| formula | symmetry | method | remark | net magnetization [μ_B/atom] |
|---|---|---|---|---|
| Hg₂RbAsBr₂ | No. 115 | r²SCAN | - | 0.0 |
| BeFeMn<sub>3</sub>B<sub>3</sub> | Pm | r²SCAN | - | 1.1 |
| BaCu2HfSe4 | C2/m | r²SCAN+rVV10 | - | 0.0 |
| Na2NiF6 | Fm-3m | r²SCAN+U | - | 0.0 |
| Fe<sub>7</sub>O<sub>10</sub> | C2/m | r²SCAN | - | 0.0 |
| FeNb<sub>2</sub>H<sub>2</sub> | I4/mmm | r²SCAN | - | 0.0 |
| NaCs<sub>2</sub>SbF<sub>6</sub> | Fm-3m | r²SCAN+rVV10 | - | 0.0 |
| Fe<sub>2</sub>OF<sub>4</sub> | Ima2 | r²SCAN+U | - | 0.0 |
| PdK<sub>2</sub>H<sub>3</sub> | Cmcm | r²SCAN+rVV10 | - | 0.0 |
| AlGe<sub>2</sub>Br<sub>4</sub>F<sub>3</sub> | P-6m2 | rev-vdW-DF2 | - | 0.0 |
| GaCsS<sub>2</sub>-mC16 | - | vdW-DF3-opt2 | - | 0.0 |
| MoCl<sub>2</sub> | C2/m | r²SCAN+D4 | - | 0.0 |
| Al<sub>3</sub>ZnRh<sub>3</sub>Ru | R-3m | r²SCAN | - | 0.0 |
| As<sub>2</sub>Se<sub>6</sub>S<sub>6</sub> | R32 | r²SCAN+rVV10 | - | 0.0 |
| Fe<sub>4</sub>CeB<sub>4</sub> | P4<sub>2</sub>/n | r²SCAN | - | 0.0 |
| YSiB | Pmmm | r²SCAN | - | 0.0 |
| CuGaSeS | Pmm2 | HSE06 | - | 0.0 |
| NiK<sub>2</sub>F<sub>5</sub> | P4/mmm | r²SCAN | the magnetic order is undecided | 0.0 |
| Si(NH3)H3 | R-3m | r²SCAN+rVV10 | - | 0.0 |
| HfLiCsS<sub>3</sub> | Cmcm | r²SCAN | - | 0.0 |
| CrSbF<sub>8</sub> | C2/m | r²SCAN+U | - | 0.0 |
| OsB<sub>2</sub> | P6<sub>3</sub>/mmc | r²SCAN | - | 0.0 |
| Mo<sub>4</sub>Pr<sub>2</sub>O<sub>15</sub> | P-1 | r²SCAN+rVV10 | 4f moments left out | 0.0 |
| quadruple perovskite Mn<sub>4</sub>Cu<sub>3</sub>CaO<sub>12</sub> | - | r²SCAN+U | - | 0.5 |